Computed values

Task: estimate the HISS result for cubic Mn₂OsSi in F4̄3m (remark: not the ground state).
Answer: volume of the unit cell 219.4 Å³, number of formula units Z 4 and volume per atom 13.71 Å³

Task: estimate the PET-MAD-S 1.6 (machine-learned potential) result for rhombohedral Sr₂BiI in R3̄m.
Answer: unit cell volume (hexagonal axes) 494.9 Å³, number of formula units Z 3 and volume per atom 41.25 Å³